Simulation summary

formula & space group & method & result \\
\hline
tetragonal silver indium sulfide (AgInS2) & I-4m2, tetragonal & DFT (PBE) & unit cell volume (32 atoms) 1694 Å³ \\
rhombohedral Y2ScAlN4 & R-3m, rhombohedral & DFT (PBE) & unit cell volume (hexagonal axes, 24 atoms) 296.5 Å³ \\
tetragonal Sc2RuPt & P4/mmm, tetragonal & PET-OMAD-S (machine-learned potential) & unit cell volume (Z = 1) 65.82 Å³; volume per atom 16.45 Å³ \\
Zn4TeCl6 & F-43m & r2SCAN+rVV10 & cell volume V 1398 Å³; number of formula units Z 4; volume per atom 31.77 Å³ \\
orthorhombic Pb3ZnTe4 & Cmmm, orthorhombic & r2SCAN meta-GGA & unit cell volume 511.9 Å³; number of atoms in the cell 16 \\
tetragonal K2SrTa2O7 & I4/mmm, tetragonal & r2SCAN+rVV10 & unit cell volume 340.8 Å³; number of atoms in the cell 24 \\
hexagonal Ti6CoSe2 & P-62m, hexagonal & AM05 & unit cell volume 134.9 Å³; number of formula units Z 1 \\
cubic TiRhAs & F-43m, cubic & r2SCAN meta-GGA & unit-cell volume 200.8 Å³; number of formula units Z 4; volume per atom 16.73 Å³ \\
cubic Pd6AlIn & Fm-3m, cubic & optB88-vdW & cell volume V 506.0 Å³; number of formula units Z 4; volume per atom 15.81 Å³ \\
cubic rubidium fluoride (RbF) & F-43m, cubic & SevenNet-0 (machine-learned potential) & unit cell volume (Z = 4) 249.6 Å³; volume per atom 31.20 Å³ \\
rhombohedral Sc2CO & R-3m, rhombohedral & HSE06+D3 & unit cell volume (hexagonal axes, Z = 3) 138.2 Å³ \\
orthorhombic Pd3Ge & Cmcm, orthorhombic & r2SCAN meta-GGA & unit cell volume 256.3 Å³; number of atoms in the cell 16 \\
monoclinic KTl2TaO4 & Cm, monoclinic & r2SCAN meta-GGA & volume of the unit cell (16 atoms) 340.0 Å³ \\
LuCuZnSe3 & Cmc21 & r2SCAN meta-GGA & cell volume V 543.8 Å³; number of atoms in the cell 24 \\
tetragonal Ti2TaZrN4 & I4/mmm, tetragonal & BLYP & cell volume 176.5 Å³; number of atoms in the cell 16 \\
Cs2SiP2 & Ibam & r2SCANh & unit cell volume (20 atoms) 666.0 Å³ \\
orthorhombic GaAl2N3 & Immm, orthorhombic & DFT (PBEsol) & volume of the unit cell (12 atoms) 104.0 Å³ \\
orthorhombic KNb2VO7 & Pmc2_1, orthorhombic & PBE+U & cell volume V (Z = 2) 304.5 Å³ \\
layered perovskite Sr2MoO4 & I4/mmm & LAK & conventional cell volume 202.4 Å³; number of atoms in the cell 14 \\
TlCu15Mo8O32 & C2 & r2SCANh & unit-cell volume (112 atoms) 1575 Å³ \\
monoclinic Ca2P2Se6 & P2_1/c, monoclinic & r2SCAN meta-GGA & cell volume V 506.4 Å³; number of atoms in the cell 20; volume per atom 25.32 Å³ \\
CF-type monocalcium aluminate & - & HSE06 hybrid DFT & unit cell volume 262.6 Å³; number of atoms in the cell 28 \\
fcc rhodium & - & optB86b-vdW & conventional cell volume (4 atoms) 54.97 Å³ \\
trigonal Ti3PO2 & P-3m1, trigonal & r2SCAN meta-GGA & unit cell volume (6 atoms) 68.87 Å³; volume per atom 11.48 Å³ \\
trigonal HgZnSTe & P3m1, trigonal & PET-OMat-S (machine-learned potential) & cell volume 225.8 Å³; number of atoms in the cell 8; volume per atom 28.23 Å³ \\
orthorhombic ZnNi2GeO5 & Imma, orthorhombic & r2SCAN+U & unit-cell volume 1440 Å³; number of atoms in the cell 144 \\
rhombohedral NaLaMg7As6 & R3, rhombohedral & r2SCAN meta-GGA & volume of the unit cell (hexagonal axes, 45 atoms) 1042 Å³ \\
Zr4PtIn3 & P4/mmm & HSE06 hybrid DFT & conventional cell volume (Z = 1) 167.3 Å³ \\
rock-salt molybdenum mononitride & - & DFT (PBE) & cell volume V 81.59 Å³; number of formula units Z 4; volume per atom 10.20 Å³ \\
Cu3TaS3Te & R3m & PET-MAD-S 1.6 (machine-learned potential) & volume of the conventional unit cell (hexagonal axes) 529.4 Å³; number of formula units Z 3 \\
beta-yttrium disilicate & C2/m, monoclinic & BEEF-vdW & cell volume V (Z = 2) 294.7 Å³ \\
monoclinic NaCeVO5 & C2/c, monoclinic & r2SCAN meta-GGA & unit cell volume (32 atoms) 492.8 Å³ \\